Calculated properties

SrPb2MnBr8 (P2/m)
functional: r²SCAN+U+rVV10
electron effective mass: 1.20 mₑ

MgZn5Se4Te2 (P31m)
functional: r²SCAN
electron effective mass: 0.15 mₑ

Sr2Ca2Cd2As2SbP (Cm)
functional: SOGGA
remark: doubtful
electron effective mass: 0.11 mₑ

WMoSe3S (P3m1)
functional: r²SCAN+rVV10
electron effective mass: 0.43 mₑ

K2AgAs (Cmcm)
functional: r²SCAN+rVV10
electron effective mass: 0.41 mₑ

HgZn2S3 (P3m1)
functional: LDA
electron effective mass: 0.11 mₑ

Na2Ga2S2TeSe (Pm)
functional: r²SCAN
remark: doubtful
electron effective mass: 0.67 mₑ

K(F2)2(HF2) (C2/m)
functional: r²SCAN
electron effective mass: 4.90 mₑ

C10H5ClO3 (P-1), pressurized to 6 GPa
functional: optB88-vdW
electron effective mass: 2.50 mₑ

SrBaAsCl (R3m)
functional: r²SCAN
electron effective mass: 0.47 mₑ

zinc-blende magnesium selenide (F-43m), shear strain of +2.25% between the [001] and [110] directions
functional: PBEsol+D3(BJ)
electron effective mass: 0.19 mₑ

In3Ga2Al2P7 (I-4m2)
functional: PBEsol
electron effective mass: 0.31 mₑ

Cs3Mg2Cl7 (I4/mmm)
functional: r²SCAN+rVV10
electron effective mass: 0.46 mₑ

C5H8N6O (P-1)
functional: r²SCAN+rVV10
electron effective mass: 3.20 mₑ

Ba3SrRh2H10 (Pmm2)
functional: r²SCAN
remark: doubtful
electron effective mass: 0.71 mₑ

TaP4S4Cl5 (P-1)
functional: r²SCAN+rVV10
electron effective mass: 25.00 mₑ